## BaSb (P$\bar{1}$)
GGA-PBEsol results
cell volume V (4 atoms): 152.5 Å³
volume per atom: 38.14 Å³

## PbSiGe2 (R3m)
GGA-PBEsol results
cell volume V (hexagonal axes, Z = 3): 312.2 Å³

## K$_{16}$ZrPb$_{12}$O$_4$ (P$\bar{4}$3n)
r2SCAN+rVV10 results
cell volume V (66 atoms): 2200 Å³
volume per atom: 33.34 Å³

## h-WO$_3$ (P6/mmm)
GGA-PBE results
cell volume V (Z = 3): 181.0 Å³

## CaGeF6 (Imma)
r²SCAN results
cell volume V: 666.2 Å³
number of formula units Z: 4

## CrMoB$_2$ (Amm2)
GGA-PBEsol results
cell volume V: 73.79 Å³
number of atoms in the cell: 8

## Sr$_2$CaSnS$_4$ (P2/m)
r²SCAN results
cell volume V (Z = 1): 207.3 Å³

## rock-salt KF
SevenNet-0 (machine-learned potential) results
cell volume V (Z = 4): 159.4 Å³